Task: estimate the r2SCAN+D3(BJ) result for trigonal TiRe3S6Te2 in P3m1.
Answer: volume of the unit cell 235.1 Å³, number of formula units Z 1 and volume per atom 19.59 Å³

Task: estimate the rev-vdW-DF2 result for W2MoReSe8 in Imm2.
Answer: unit cell volume (Z = 2) 491.8 Å³

Task: estimate the r2SCAN+rVV10 result for CsCdHfPSe2 in Cmcm.
Answer: volume of the conventional unit cell (24 atoms) 663.6 Å³ and volume per atom 27.65 Å³

Task: estimate the DFT (PBEsol) result for CuCoS2 in R-3m.
Answer: volume of the conventional unit cell (hexagonal axes, Z = 3) 157.2 Å³

Task: estimate the DFT (r2SCAN) result for SrIr2B2 in Fddd.
Answer: cell volume V 611.6 Å³ and number of atoms in the cell 40

Task: estimate the PET-OMat-S+D3(BJ) (machine-learned potential) result for tetragonal magnesium arsenide MgAs2 in I4122.
Answer: unit cell volume (Z = 4) 280.1 Å³

Q: What does DFT (r2SCAN) give for half-Heusler MgCuBi in F-43m?
A: The conventional cell volume (Z = 4) is 257.3 Å³.

Task: estimate the DFT (r2SCAN) result for CsCl-type MgRh.
Answer: unit cell volume 29.52 Å³ and number of formula units Z 1

Task: estimate the r2SCAN+rVV10 result for monoclinic C18H14F6N2 in P21/c.
Answer: cell volume V (Z = 2) 779.2 Å³ and volume per atom 9.740 Å³

Task: estimate the DFT (r2SCAN) result for rhombohedral K3Na3SbAs2H3 in R3.
Answer: cell volume V (hexagonal axes) 943.8 Å³, number of formula units Z 3 and volume per atom 26.22 Å³

Task: estimate the SOGGA result for tetragonal intermetallic Mn3CoSn4 in P4/mmm.
Answer: unit cell volume (8 atoms) 130.8 Å³ and volume per atom 16.34 Å³

Task: estimate the HSE12s result for tetragonal intermetallic Mg2RuCu in P4/mmm.
Answer: unit cell volume (4 atoms) 59.55 Å³

Q: What does r2SCAN+D3(BJ) give for orthorhombic Zr4N4AtI3 in Amm2?
A: The volume of the unit cell is 589.4 Å³ and the number of formula units Z is 2.

Q: What does DFT (r2SCAN) give for tetragonal intermetallic Fe9Sn in I4/m?
A: The unit-cell volume is 1010 Å³, the number of atoms in the cell is 80 and the volume per atom is 12.62 Å³.

Task: estimate the DFT (PBEsol) result for tetragonal SmLa2O4Cl in P4/mmm.
Answer: unit cell volume 145.0 Å³, number of atoms in the cell 8 and volume per atom 18.13 Å³

Q: What does MACE-MPA-0 (machine-learned potential) give for rhombohedral vanadium antimonide V3Sb2 in R-3m?
A: The cell volume V (hexagonal axes, 30 atoms) is 536.1 Å³.